Calculated properties

At the PBE+U level, Ni₃V₄O₆F₆ (C2) shows a volume of the conventional unit cell of 504.6 Å³ and a number of formula units Z of 2.

At the DFT (r2SCAN) level, Ni₂PdSn (P4/mmm) shows a volume of the conventional unit cell of 55.02 Å³ and a number of formula units Z of 1.

At the SevenNet-0 (machine-learned potential) level, In₂GaAlS₆ (P-6m2) shows a volume of the conventional unit cell of 215.7 Å³ and a number of atoms in the cell of 10.

At the r2SCAN+rVV10 level, NH4CrI3 (Cc) shows a volume of the conventional unit cell of 747.7 Å³ and a number of atoms in the cell of 36.

At the GFN1-xTB (tight binding) level, InGa4P5 (Cm) shows a volume of the conventional unit cell of 459.4 Å³ and a number of formula units Z of 2.

According to DFT (r2SCAN), Ti₅VC₃ (P31m) has a volume of the conventional unit cell (Z = 1) of 115.0 Å³.

At the vdW-DF-cx level, SrMgAu2Sn2 (P-3m1) shows a volume of the conventional unit cell of 143.1 Å³ and a number of formula units Z of 1.

According to DFT (r2SCAN), SrLa₃₁ (Pm-3m) has a volume of the conventional unit cell of 1245 Å³ and a number of atoms in the cell of 32.

According to DFT (r2SCAN), Co2Ni2Be3Si (R-3m) has a volume of the conventional unit cell (hexagonal axes, 24 atoms) of 217.0 Å³.

At the SevenNet-0 (machine-learned potential) level, Nb₂Cr₄Mo₃ (P-3m1) shows a volume of the conventional unit cell of 130.2 Å³ and a number of formula units Z of 1.

According to hybrid DFT (HSE06), Pd₂AlSi (P2₁/c) has a volume of the conventional unit cell (Z = 4) of 238.9 Å³.

According to DFT (PBEsol), HfGe3O8 (P2/m) has a volume of the conventional unit cell of 121.9 Å³ and a number of formula units Z of 1.

At the DFT (r2SCAN) level, Hf₃N₄ (C2/m) shows a volume of the conventional unit cell (14 atoms) of 182.1 Å³.

At the PW91 level, Sc₂PCl₃ (P4/mmm) shows a volume of the conventional unit cell of 137.6 Å³ and a number of formula units Z of 1.

According to PET-OMat-S (machine-learned potential), NiIn₂ (Fm-3m) has a volume of the conventional unit cell of 242.1 Å³, a number of atoms in the cell of 12 and a volume per atom of 20.18 Å³.

According to MS-PBEl, Cu₂Ag (P6₃/mmc) has a volume of the conventional unit cell (Z = 2) of 81.92 Å³ and a volume per atom of 13.65 Å³.

According to DFT (PBEsol), ZrPbO₄ (I-4m2) has a volume of the conventional unit cell (12 atoms) of 182.6 Å³.

According to r2SCAN+rVV10, NaGdGeO4 (Pnma) has a volume of the conventional unit cell (28 atoms) of 394.0 Å³.

According to CAM-B3LYP, KNa₂TlBrCl₃ (Pm) has a volume of the conventional unit cell (Z = 1) of 229.5 Å³.

At the DFT (r2SCAN) level, B2 ZrRu shows a volume of the conventional unit cell (Z = 1) of 34.64 Å³.

According to RPBE, Ga₃AsSb₂ (Imm2) has a volume of the conventional unit cell of 352.6 Å³, a number of formula units Z of 2 and a volume per atom of 29.38 Å³.

According to DFT (r2SCAN), VFePt2 (Pmmn) (remark: doubtful) has a volume of the conventional unit cell of 112.4 Å³ and a number of formula units Z of 2.

According to DFT (r2SCAN), Hf₆PtAl₂ (P-62m) has a volume of the conventional unit cell (9 atoms) of 180.3 Å³.

At the DFT (r2SCAN) level, Cu₂NiSiS₄ (Fmm2) shows a volume of the conventional unit cell of 556.5 Å³ and a number of formula units Z of 4.